First-principles data

TaCoAl5 (P4/mmm) | PBEsol+DMFT | electronic specific heat coefficient C_el/T 9.373 mJ/(mol K²)
Hf4VN4 (I4/m), (110) surface, 4.9 Å film | PBEsol+DMFT | electronic specific heat coefficient C_el/T 23.508 mJ/(mol K²)
Co3CdN (Pm-3m) | PBEsol+DMFT | electronic specific heat coefficient C_el/T 63.95 mJ/(mol K²)
BaNiPF (P4/nmm, no. 129) | PBEsol+DMFT | electronic specific heat coefficient C_el/T 3.488 mJ/(mol K²)